Computed values

Crystal, Space group, Theory, Result
KHCl2, "I4/mcm, no. 140", LAK, unit cell volume (Z = 4) 361.1 Å³
Al4CoSc2Ge2, "I4/mmm, no. 139", PET-OMat-S (machine-learned potential), unit cell volume 308.1 Å³; number of atoms in the cell 18